Simulation summary

BaZnF4 (space group Cmc21)
functional: DFT (PBE)
unit cell volume (24 atoms): 375.8 Å³
volume per atom: 15.66 Å³

SrMo3(BO3)4 (space group P1)
functional: r2SCAN+U
volume of the unit cell (20 atoms): 223.6 Å³